{"formula": "C12H4Cl8CrN2", "sg": "C2/c", "xc": "r²SCAN+rVV10", "m_h* along c [m0]": 2.7, "hole effective mass perpendicular to the bc plane [m0]": 24, "b-axis hole mass m_h,b [m0]": 26}
{"formula": "WRu₃", "sg": "Pmm2", "xc": "r2SCAN", "unscreened plasma energy of the conduction electrons [eV]": 6.54, "minimum unscreened ħω_p over polarizations [eV]": 6.02, "lowest plasmon energy [eV]": 10.76, "quasi-static Q_LSPR (−ε_1/ε_2) at 633 nm": 0.01, "solar-weighted absorptance of an optically thick sample [%]": 31, "visible light transmission (VLT) through a 10 nm film [%]": 10}